DFT results

crystal  space group  case  method  remark  result
ScGe2(010) grown on WO3(001)  -  -  r2SCAN+rVV10  -  smallest cross-interface atomic separation 2.01 Å; interface dipole potential step ΔV -3.23 eV
RbGe3As3  Pnma, no. 62  germanium vacancy defect, direct coordinates 0.41 0.25 0.74, Wyckoff symbol 4c  r2SCAN+rVV10 with HSE06 band edges  further charges may be stable  (0/+) defect level above the top of the valence band 0.16 eV; (0/+) defect level below the bottom of the conduction band 1.06 eV; (−/0) defect level above the top of the valence band 0.63 eV; (−/0) defect level below the bottom of the conduction band 0.59 eV; (2−/−) defect level above the top of the valence band 0.77 eV; (2−/−) defect level below the bottom of the conduction band 0.46 eV
LiInP2O7  P2_1, no. 4  temperature: 600 K  r²SCAN  -  third-order anharmonic force in classically sampled thermal configurations as a percent of the harmonic force 19; percentage share of four-phonon interactions in the scattering of heat-conducting phonons 37; percentage of lattice thermal conductivity from wave-like tunnelling 35
Sc3Ga2Al4  C2/m, no. 12  -  r²SCAN  -  CIE 1976 lightness 76; redness (a*) 4; b* 0.00; CIE 1976 a,b chroma 4
C8H6N2O2Te4  P-1  -  HSE06+D3(BJ)  -  N(E) within ~0.4 eV of E_F 0.064 states/eV per atom
TiCoSb  P4/nmm, no. 129  -  GGA-PBEsol  -  lowest q = 0 optical phonon frequency ν_opt (minus sign if imaginary) 87.45 cm^-1
Cu2In2SeS3  C2  N on Se's site, in the growth that favours it most  r2SCAN with HSE06 band edges  -  formation energy ΔE_f with the Fermi level at the center of the bandgap 2.77 eV
BaMg11  I4_1/amd, no. 141  -  r²SCAN  -  interband imaginary permittivity ε″ at 3 eV 4.2; interband imaginary permittivity ε″ at 5 eV 1.0
Ba2BiNbO6  R-3, no. 148  -  r2SCAN+rVV10  -  ΔH_f -2.76 eV atom⁻¹
MnAl2  Cmmm, no. 65  -  r²SCAN  -  unscreened plasma energy of the conduction electrons 3.24 eV; minimum unscreened ħω_p over polarizations 2.25 eV; lowest volume plasmon energy E_p 17.10 eV; solar absorptivity of the opaque material 40 %; daylight transmission at 10 nm thickness 16 %; width of the hyperbolic region 0.00 eV
CoPS  Pbca, no. 61  -  r²SCAN  -  ω_max 487 cm^-1; frequency of the highest longitudinal optical (LO) mode at the Γ point 487 cm^-1; centroid of the phonon DOS 325 cm^-1; Debye temperature from the first moment of the phonon density of states 623 K; maximum phonon gap 0 cm^-1; zero-point vibrational energy (ZPVE) 60.4 meV/atom
Ho5Mg24  I-43m, no. 217  -  r²SCAN  -  B_0 42 GPa
Hf2ZrCr3N6  P-62m, no. 189  at the lattice parameters of Hf2ZrMo3N6  TPSS  doubtful: the average over energy may be far from the value at the Fermi level itself, and can even change the other way  N(E) within ~0.4 eV of E_F 0.757 states/eV per atom
EuZnIn  Imm2, no. 44  (001) in-plane biaxial strain of +1.6%  SevenNet-0 (machine-learned potential)  -  mean atomic volume 25.9 Å3/atom
Ca3YZr2As6  C2/m, no. 12  -  r²SCAN  -  11 component of the elastic stiffness tensor in Voigt notation 127 GPa; 12 component of the elastic stiffness tensor in Voigt notation 37.9 GPa; 13 component of the elastic stiffness tensor in Voigt notation 49.8 GPa; 22 component of the elastic stiffness tensor in Voigt notation 127 GPa; 23 component of the elastic stiffness tensor in Voigt notation 50.2 GPa; 33 component of the elastic stiffness tensor in Voigt notation 112 GPa
SrAg2In5  Immm, no. 71  -  r²SCAN  -  mean Bader atomic volume of strontium 22.1 Å3; mean Bader atomic volume of silver 24.6 Å3; mean Bader atomic volume of indium 26.0 Å3